r2SCAN predicts that Au₂In₃Ga (P-4m2, #115) has a mean Bader basin volume (Au) of 26.1 Å³, a mean Bader basin volume (In) of 21.5 Å³ and a mean Bader basin volume (Ga) of 18.8 Å³.
r²SCAN+rVV10 predicts that C10H23NOZn (P-1) has a distance to the next valence band of 0.38 eV.